compound; symmetry; theory; remark; result
Ru2Rh4CoCu; C222; PBEsol; -; unit-cell volume (Z = 2) 205.9 Å³
C3Si5; P3m1; PET-MAD-S 1.6 (machine-learned potential); -; unit-cell volume (Z = 1) 98.26 Å³
ScHfCo4; F-43m; SCAN+rVV10; -; "unit-cell volume 305.6 Å³; number of formula units Z 4"
GaBAs2; R3m; revTPSS; -; "unit-cell volume (hexagonal axes) 433.3 Å³; number of atoms in the cell 24"
CaMg4Ge3; P4/mmm; MACE-MPA-0 (machine-learned potential); -; "unit-cell volume 177.3 Å³; number of formula units Z 1"
CoNiBe2; P4/mmm; PBE; -; "unit-cell volume 35.12 Å³; number of formula units Z 1; volume per atom 8.780 Å³"
V8Pt; I4/mmm; r2SCAN+SOC; -; "unit-cell volume (Z = 2) 240.6 Å³; volume per atom 13.37 Å³"
BaTaO3; Pm-3m; PBEsol; -; "unit-cell volume 67.55 Å³; number of atoms in the cell 5"
SrCdO2; R-3m; r2SCAN; -; unit-cell volume (hexagonal axes, 12 atoms) 179.7 Å³
C18H10Cl2O2Se2; P-1; r2SCAN+rVV10; -; "unit-cell volume 379.3 Å³; number of formula units Z 1"
SrTi2HfO6; P4/mmm; r2SCAN; -; unit-cell volume (Z = 1) 115.1 Å³
HfSn2GeO8; C2/m; PET-OMAD-S (machine-learned potential); -; "unit-cell volume 275.8 Å³; number of formula units Z 2"
NdSn2Pb; P4/mmm; PBE; -; "unit-cell volume (Z = 1) 112.6 Å³; volume per atom 28.14 Å³"
In2BNAs2; Imm2; r2SCAN; -; "unit-cell volume 239.7 Å³; number of atoms in the cell 12; volume per atom 19.98 Å³"
Mg7Ge2Bi2; P-4m2; HSE06; -; "unit-cell volume (11 atoms) 284.0 Å³; volume per atom 25.82 Å³"
K3Re2OBr10; I422; r2SCAN+rVV10; -; "unit-cell volume (32 atoms) 936.6 Å³; volume per atom 29.27 Å³"
Fe5Pb; P4/mmm; PET-OMat-S (machine-learned potential); -; unit-cell volume (Z = 1) 85.02 Å³
Ti4Co2LiIn4; P2/m; PBEsol; -; "unit-cell volume 188.4 Å³; number of atoms in the cell 11"
Hf2Nb2CN3; Pmmm; r2SCAN; -; "unit-cell volume 90.48 Å³; number of atoms in the cell 8"
zinc tin nitride (ZnSnN2); R3m; vdW-DF-cx; -; "unit-cell volume (hexagonal axes) 163.7 Å³; number of atoms in the cell 12; volume per atom 13.64 Å³"
rubidium aluminate (RbAlO2); Fd-3m; PET-OMAD-S (machine-learned potential); -; unit-cell volume (32 atoms) 521.8 Å³
Pt5InGa; P4/mmm; PET-MAD-S 1.6 (machine-learned potential); -; "unit-cell volume (Z = 1) 114.7 Å³; volume per atom 16.39 Å³"
Sc3Pd2Ni; P4/mmm; r2SCAN+SOC; -; "unit-cell volume 102.6 Å³; number of atoms in the cell 6"
Ag2AlBZrO6; R3m; RPBE; -; "unit-cell volume (hexagonal axes, 33 atoms) 470.9 Å³; volume per atom 14.27 Å³"
Co2Cu4Al; R3m; EAM (force field); -; "unit-cell volume (hexagonal axes) 256.7 Å³; number of formula units Z 3"
NbRuRhGa; I-4m2; r2SCAN; -; "unit-cell volume 117.8 Å³; number of formula units Z 2; volume per atom 14.72 Å³"
Cu3InO3; I4132; r2SCAN; -; "unit-cell volume 855.1 Å³; number of atoms in the cell 56"
thallium(III) oxychloride (TlOCl); Aem2; r2SCAN+rVV10; -; "unit-cell volume (Z = 4) 272.4 Å³; volume per atom 22.70 Å³"
BiSeCl; P3m1; PBEsol+D3; doubtful: it relaxed to a cell whose proportions differ from the given one's by over 8%; unit-cell volume (Z = 1) 84.35 Å³
MoTaC2; P-3m1; r2SCAN; -; unit-cell volume (Z = 1) 44.33 Å³
CsSr2AsI2; P-6m2; PBEsol; -; unit-cell volume (6 atoms) 237.2 Å³
TiNiCd; P-62m; PBEsol; -; "unit-cell volume 134.1 Å³; number of formula units Z 3"